First-principles data

Q: What does r²SCAN+U give for hexagonal FeInO3 (P63/mmc, No. 194)?
A: The stabilisation energy of non-collinear magnetic order with respect to the lowest-energy collinear order is 12.1 meV per magnetic atom, the noncollinear stabilization energy with the crystal structure held fixed is 16.2 meV per magnetic atom, the energy gain of noncoplanar order over the lowest coplanar or collinear state is 0.0 meV per magnetic atom, the E(trial's own order) − E(lowest order found, collinear or not) is 12.1 meV per magnetic atom, the angle between the closest noncollinear magnetic moments is 120 ° and the net magnetic moment per magnetic atom with unconstrained spin directions is 0.00 Bohr magnetons.